First-principles data

HSE06+SOC gives holes in Sr2(O2)F2 in C2/m a Seebeck coefficient α for a doping density of 1e+18/cm³ at 900 K of 766 μV K⁻¹, a Seebeck coefficient α for a doping density of 1e+19/cm³ at 900 K of 568 μV K⁻¹, a Seebeck coefficient α for a doping density of 1e+20/cm³ at 900 K of 370 μV K⁻¹ and a Seebeck coefficient α for a doping density of 1e+21/cm³ at 900 K of 180 μV K⁻¹. HSE06+SOC gives hole transport in B3Ba2O9ScZn in P-1, No. 2 (remark: The holes are so heavy that they may hop rather than move in bands, which the calculation assumes) a Seebeck coefficient α for a doping density of 1e+18/cm³ at 900 K of 823 μV K⁻¹, a Seebeck coefficient α for a doping density of 1e+19/cm³ at 900 K of 625 μV K⁻¹, a Seebeck coefficient α for a doping density of 1e+20/cm³ at 900 K of 426 μV K⁻¹ and a Seebeck coefficient α for a doping density of 1e+21/cm³ at 900 K of 226 μV K⁻¹. HSE06+SOC predicts that hole transport in aluminum monoxycarbide in R-3m, No. 166 has a Seebeck coefficient α for a doping density of 1e+18/cm³ at 900 K of 703 μV K⁻¹, a Seebeck coefficient α for a doping density of 1e+19/cm³ at 900 K of 505 μV K⁻¹, a Seebeck coefficient α for a doping density of 1e+20/cm³ at 900 K of 306 μV K⁻¹ and a Seebeck coefficient α for a doping density of 1e+21/cm³ at 900 K of 112 μV K⁻¹. HSE06+SOC predicts that hole transport in Br2O5Sb4 in P21/c, No. 14 has a Seebeck coefficient α for a doping density of 1e+18/cm³ at 900 K of 684 μV K⁻¹, a Seebeck coefficient α for a doping density of 1e+19/cm³ at 900 K of 487 μV K⁻¹, a Seebeck coefficient α for a doping density of 1e+20/cm³ at 900 K of 298 μV K⁻¹ and a Seebeck coefficient α for a doping density of 1e+21/cm³ at 900 K of 137 μV K⁻¹. HSE06+SOC gives hole transport in Sb2Sn2Te5 in P-3m1, No. 164 a Seebeck coefficient α for a doping density of 1e+18/cm³ at 900 K of 139 μV K⁻¹, a Seebeck coefficient α for a doping density of 1e+19/cm³ at 900 K of 205 μV K⁻¹ and a Seebeck coefficient α for a doping density of 1e+20/cm³ at 900 K of 232 μV K⁻¹. HSE06+SOC predicts that hole transport in Al2BaN4O4Si3 in Cmc21, No. 36 has a Seebeck coefficient α for a doping density of 1e+18/cm³ at 900 K of 778 μV K⁻¹, a Seebeck coefficient α for a doping density of 1e+19/cm³ at 900 K of 580 μV K⁻¹, a Seebeck coefficient α for a doping density of 1e+20/cm³ at 900 K of 381 μV K⁻¹ and a Seebeck coefficient α for a doping density of 1e+21/cm³ at 900 K of 185 μV K⁻¹. HSE06+SOC predicts that hole transport in As2Ba2Ca2O in I4/mmm, No. 139 has a Seebeck coefficient α for a doping density of 1e+18/cm³ at 900 K of 540 μV K⁻¹, a Seebeck coefficient α for a doping density of 1e+19/cm³ at 900 K of 357 μV K⁻¹, a Seebeck coefficient α for a doping density of 1e+20/cm³ at 900 K of 184 μV K⁻¹ and a Seebeck coefficient α for a doping density of 1e+21/cm³ at 900 K of 93 μV K⁻¹. r²SCAN+SOC gives hole transport in Br2NbSe2 in C2/m, No. 12 (remark: The undoped crystal's own electrons and holes change the coefficient by 10 μV/K or more up to 10¹⁹ per cm³ at 900 K, and the second set's often at heavier doping and lower temperature too. Those values, of which some even have their sign reversed, hang on the gap, and on giving electrons and holes the same relaxation time. r2SCAN usually makes a gap too narrow. HSE06 gives these bands a gap of 1.73 eV) a Seebeck coefficient α for a doping density of 1e+18/cm³ at 900 K of -105 μV K⁻¹, a Seebeck coefficient α for a doping density of 1e+19/cm³ at 900 K of 499 μV K⁻¹, a Seebeck coefficient α for a doping density of 1e+20/cm³ at 900 K of 346 μV K⁻¹ and a Seebeck coefficient α for a doping density of 1e+21/cm³ at 900 K of 146 μV K⁻¹. HSE06+SOC predicts that electrons in Ba3SrSn2O6 in P-3m1 has a Seebeck coefficient α for a doping density of 1e+18/cm³ at 900 K of -680 μV K⁻¹, a Seebeck coefficient α for a doping density of 1e+19/cm³ at 900 K of -482 μV K⁻¹, a Seebeck coefficient α for a doping density of 1e+20/cm³ at 900 K of -291 μV K⁻¹ and a Seebeck coefficient α for a doping density of 1e+21/cm³ at 900 K of -140 μV K⁻¹. HSE06+SOC gives holes in Zn2SnO4 in Cmmm a Seebeck coefficient α for a doping density of 1e+18/cm³ at 900 K of 837 μV K⁻¹, a Seebeck coefficient α for a doping density of 1e+19/cm³ at 900 K of 638 μV K⁻¹, a Seebeck coefficient α for a doping density of 1e+20/cm³ at 900 K of 440 μV K⁻¹ and a Seebeck coefficient α for a doping density of 1e+21/cm³ at 900 K of 240 μV K⁻¹. r²SCAN+SOC gives electrons in ZnMoN2 in P63mc (remark: The undoped crystal's own electrons and holes change the coefficient by 10 μV/K or more up to 10¹⁹ per cm³ at 300 K, up to 10²⁰ at 600 K and up to 10²⁰ at 900 K, and the second set's often at heavier doping and lower temperature too. Those values hang on the gap, and on giving electrons and holes the same relaxation time. r2SCAN usually makes a gap too narrow. HSE06 gives these bands a gap of 0.53 eV) a Seebeck coefficient α for a doping density of 1e+18/cm³ at 900 K of -93 μV K⁻¹, a Seebeck coefficient α for a doping density of 1e+19/cm³ at 900 K of -106 μV K⁻¹, a Seebeck coefficient α for a doping density of 1e+20/cm³ at 900 K of -186 μV K⁻¹ and a Seebeck coefficient α for a doping density of 1e+21/cm³ at 900 K of -132 μV K⁻¹. r²SCAN+SOC gives mobile electrons in GaLa5Se8 in I-4, No. 82 a Seebeck coefficient α for a doping density of 1e+18/cm³ at 900 K of -664 μV K⁻¹, a Seebeck coefficient α for a doping density of 1e+19/cm³ at 900 K of -470 μV K⁻¹, a Seebeck coefficient α for a doping density of 1e+20/cm³ at 900 K of -283 μV K⁻¹ and a Seebeck coefficient α for a doping density of 1e+21/cm³ at 900 K of -148 μV K⁻¹.